Simulation summary

Q: What does DFT-HSE06 give for beta-zirconium monosilicide [Cmcm, No. 63] ([010] axis strained by +2.4%, remaining dimensions unchanged)?
A: The average DOS within approximately ±0.2 eV of the Fermi level is 0.218 states/eV per atom, the Fermi-surface average of vF is 6.013 10⁵ m/s, the strain-induced change in total energy is 10.48 meV atom⁻¹ and the tension-positive uniaxial stress is 7.720 GPa.

Q: What does optB86b-vdW give for BaPdN [P42/mmc]?
A: The average DOS within approximately ±0.2 eV of the Fermi level is 0.431 states/eV per atom.

Task: estimate the optB88-vdW result for Sc2SeI4 [I4/mmm].
Answer: average DOS within approximately ±0.2 eV of the Fermi level 1.336 states/eV per atom

Task: estimate the DFT-HSE06 result for ZrInSn₂ [P4/mmm, No. 123].
Answer: average DOS within approximately ±0.2 eV of the Fermi level 0.607 states/eV per atom and Fermi-surface average of vF 5.805 10⁵ m/s

Task: estimate the vdW-DF2 result for Fe3Rh4Ge [P4/mmm] (at 8 GPa).
Answer: average DOS within approximately ±0.2 eV of the Fermi level 0.854 states/eV per atom, spin polarisation near the Fermi level -65.81 % and maximum site-projected spin moment 3.059 μB

Q: What does DFT-PBEsol give for TaPd₆Al [P4/mmm, No. 123]?
A: The average DOS within approximately ±0.2 eV of the Fermi level is 0.127 states/eV per atom, the arithmetic mean of the Voigt and Reuss shear moduli is 100.1 GPa, the Young's modulus E in the Hill approximation is 259.5 GPa, the C11 is 314.5 GPa, the C12 is 163.1 GPa and the C13 is 161.7 GPa.

Task: estimate the DFT-PBEsol result for ordered Si₀.₅Ge₀.₁₂₅Sn₀.₃₇₅ [Pmm2, No. 25].
Answer: average DOS within approximately ±0.2 eV of the Fermi level 0.048 states/eV per atom

Task: estimate the PBEsol+U result for Ba₂UCoO₆ [Fm3̄m, No. 225] (remark: doubtful).
Answer: average DOS within approximately ±0.2 eV of the Fermi level 0.568 states/eV per atom and spin polarisation near the Fermi level -99.97 %

Task: estimate the DFT-HSE06 result for a (101̄1)-oriented MgNi₄P₂ surface [R3̄m, No. 166] (slab thickness = 9.7 Å).
Answer: average DOS within approximately ±0.2 eV of the Fermi level 0.388 states/eV per atom

Q: What does DFT-PBEsol give for Ni2Pd [P2/m]?
A: The average DOS within approximately ±0.2 eV of the Fermi level is 1.635 states/eV per atom, the spin polarisation near the Fermi level is -77.76 % and the maximum site-projected spin moment is 0.749 μB.

Task: estimate the r2SCAN+rVV10 result for full-Heusler MnCo₂Al ((111) biaxial strain, ε = -1.2%).
Answer: average DOS within approximately ±0.2 eV of the Fermi level 0.511 states/eV per atom, Fermi-surface average of vF 1.901 10⁵ m/s, spin polarisation near the Fermi level 44.40 %, maximum site-projected spin moment 2.851 μB, strain-induced change in total energy 4.928 meV atom⁻¹ and mean in-plane stress (negative in compression) -6.150 GPa

Q: What does DFT-PBEsol give for Zr₂RuSi₂ [Immm, No. 71] (-1% [001] uniaxial strain)?
A: The average DOS within approximately ±0.2 eV of the Fermi level is 0.571 states/eV per atom, the strain-induced change in total energy is 1.475 meV atom⁻¹ and the tension-positive uniaxial stress is -2.881 GPa.

Task: estimate the DFT-HSE06 result for Zr₃VC₂N₂ [R3̄m, No. 166] (remark: not the ground state; doubtful).
Answer: average DOS within approximately ±0.2 eV of the Fermi level 0.246 states/eV per atom

Q: What does r2SCAN+SOC give for V₇Zn [I4/mmm, No. 139]?
A: The average DOS within approximately ±0.2 eV of the Fermi level is 1.316 states/eV per atom.

Q: What does DFT-r2SCAN give for Mn₃CuAl₄ [Pmmm, No. 47] ((001) biaxial strain, ε = -2.4%)?
A: The average DOS within approximately ±0.2 eV of the Fermi level is 0.504 states/eV per atom, the spin polarisation near the Fermi level is -40.32 % and the maximum site-projected spin moment is 2.424 μB.

Task: estimate the DFT-PBEsol result for NbPt₂ [Fd3̄m, No. 227].
Answer: average DOS within approximately ±0.2 eV of the Fermi level 1.101 states/eV per atom, arithmetic mean of the Voigt and Reuss shear moduli 129.9 GPa, Young's modulus E in the Hill approximation 335.3 GPa, C11 389.6 GPa, C12 205.6 GPa and C44 163.7 GPa